Q: What does r2SCAN with spin–orbit coupling give for AuNi4 (I4/m)?
A: The orbital magnetic moment of nickel with spins along c is 0.045 μB, the orbital magnetic moment of gold with spins along c is 0.033 μB, the Ni orbital magnetic moment (spin quantization axis along a) is 0.045 μB and the Au orbital magnetic moment (spin quantization axis along a) is 0.032 μB.

Task: estimate the r2SCAN with spin–orbit coupling result for VMnAl (P3m1).
Answer: orbital magnetic moment of vanadium with spins along c -0.018 μB and V orbital magnetic moment (spin quantization axis along a) -0.017 μB

Q: What does r2SCAN with spin–orbit coupling give for Rh4Mn3V (Pmmm)?
A: The V orbital magnetic moment (spin quantization axis along a) is 0.004 μB and the m_orb(V) for M ∥ b is 0.007 μB.

Q: What does r2SCAN with spin–orbit coupling give for CrMn2ZnN (P4/mmm)?
A: The orbital magnetic moment of nitrogen with spins along c is -0.002 μB and the N orbital magnetic moment (spin quantization axis along a) is -0.001 μB.

Q: What does r2SCAN with spin–orbit coupling give for CaMn2Bi2 (P-3m1)?
A: The orbital magnetic moment of manganese with spins along c is 0.024 μB and the Mn orbital magnetic moment (spin quantization axis along a) is 0.067 μB.

Task: estimate the r2SCAN with spin–orbit coupling result for C14 Mn2Ti.
Answer: Ti orbital magnetic moment (spin quantization axis along a) -0.006 μB and orbital magnetic moment of titanium with spins along [120] -0.005 μB

Q: What does r2SCAN with spin–orbit coupling give for PdFe4Zr (F-43m)?
A: The Zr orbital magnetic moment (spin quantization axis along a) is -0.016 μB, the Fe orbital magnetic moment (spin quantization axis along a) is 0.041 μB and the Pd orbital magnetic moment (spin quantization axis along a) is 0.047 μB.

Q: What does r2SCAN with spin–orbit coupling give for NiPdPtCu (I-4m2)?
A: The orbital magnetic moment of nickel with spins along c is 0.076 μB, the orbital magnetic moment of platinum with spins along c is 0.090 μB and the orbital magnetic moment of copper with spins along c is -0.003 μB.

Q: What does r2SCAN with spin–orbit coupling give for CrAlSbO6 (P42nm)?
A: The orbital magnetic moment of chromium with spins along c is -0.027 μB.

Task: estimate the r2SCAN with spin–orbit coupling result for Na2CrHf2S6 (C2/m).
Answer: m_orb(Hf) for M ∥ b -0.001 μB

Q: What does r2SCAN with spin–orbit coupling give for Al3CrZr2 (P63/mmc)?
A: The orbital magnetic moment of chromium with spins along c is -0.029 μB.

Task: estimate the r2SCAN with spin–orbit coupling result for NaFeTiS3 (P21/m).
Answer: m_orb(Fe) for M ∥ b 0.051 μB, m_orb(Ti) for M ∥ b -0.010 μB, orbital magnetic moment of iron with spins along [1 0 0.15] 0.046 μB and orbital magnetic moment of titanium with spins along [1 0 0.15] -0.013 μB

Q: What does r2SCAN with spin–orbit coupling give for Pt2Pd3Ni3 (Immm)?
A: The Pt orbital magnetic moment (spin quantization axis along a) is 0.118 μB.

Q: What does r2SCAN with spin–orbit coupling give for RuMnSi (Pnma)?
A: The m_orb(Ru) for M ∥ b is 0.003 μB.

Task: estimate the r2SCAN with spin–orbit coupling result for Ni8N (Fm-3m).
Answer: N orbital magnetic moment (spin quantization axis along a) 0.002 μB

Q: What does r2SCAN with spin–orbit coupling give for Cr4InMnS8 (F-43m)?
A: The Mn orbital magnetic moment (spin quantization axis along a) is 0.003 μB and the Cr orbital magnetic moment (spin quantization axis along a) is -0.020 μB.

Task: estimate the r2SCAN with spin–orbit coupling result for CuMnCl6 (C2/m).
Answer: m_orb(Cu) for M ∥ b 0.024 μB and orbital magnetic moment of copper with spins along [0.53 0 1] 0.026 μB

Q: What does r2SCAN with spin–orbit coupling give for PdNiCo6 (C2/m)?
A: The m_orb(Ni) for M ∥ b is 0.037 μB.

Task: estimate the r2SCAN with spin–orbit coupling result for CrB2F8 (C2/c).
Answer: orbital magnetic moment of chromium with spins along [−0.86 0 1] -0.038 μB and orbital magnetic moment of chromium with spins along [1 0 0.96] -0.013 μB

Q: What does r2SCAN with spin–orbit coupling give for Ni10ZrMg (Pmmm)?
A: The Zr orbital magnetic moment (spin quantization axis along a) is -0.004 μB.

Task: estimate the r2SCAN with spin–orbit coupling result for RhNiFe2 (Pmmm).
Answer: Ni orbital magnetic moment (spin quantization axis along a) 0.042 μB

Task: estimate the r2SCAN with spin–orbit coupling result for Co21Ti2B6 (Fm-3m).
Answer: Ti orbital magnetic moment (spin quantization axis along a) -0.010 μB

Q: What does r2SCAN with spin–orbit coupling give for MnAlGeO5 (Pnnm)?
A: The m_orb(Mn) for M ∥ b is -0.007 μB.

Q: What does r2SCAN with spin–orbit coupling give for Ti6FeNi (I4/mmm)?
A: The orbital magnetic moment of nickel with spins along c is 0.020 μB and the Ni orbital magnetic moment (spin quantization axis along a) is 0.031 μB.

Q: What does r2SCAN with spin–orbit coupling give for PtNi2V (I-4m2)?
A: The orbital magnetic moment of vanadium with spins along [110] is -0.003 μB.

Q: What does r2SCAN with spin–orbit coupling give for Ir2CoFe (I-4m2)?
A: The orbital magnetic moment of cobalt with spins along c is 0.086 μB.

Q: What does r2SCAN with spin–orbit coupling give for CrBaSbO6 (P312)?
A: The orbital magnetic moment of chromium with spins along [0.05 0 1] is -0.005 μB and the orbital magnetic moment of chromium with spins along [1 0 −0.04] is -0.022 μB.

Q: What does r2SCAN with spin–orbit coupling give for Ga3IrCo2 (P4/mmm)?
A: The orbital magnetic moment of cobalt with spins along c is 0.026 μB.

Task: estimate the r2SCAN with spin–orbit coupling result for FeMn2C (P21/c).
Answer: m_orb(Fe) for M ∥ b 0.040 μB

Q: What does r2SCAN with spin–orbit coupling give for Fe4NbSi2 (P42/mnm)?
A: The Nb orbital magnetic moment (spin quantization axis along a) is -0.004 μB.

Q: What does r2SCAN with spin–orbit coupling give for AgMnY2C (P4/mmm)?
A: The orbital magnetic moment of silver with spins along c is -0.009 μB.

Task: estimate the r2SCAN with spin–orbit coupling result for inverse Heusler GaRhMn2.
Answer: Rh orbital magnetic moment (spin quantization axis along a) 0.004 μB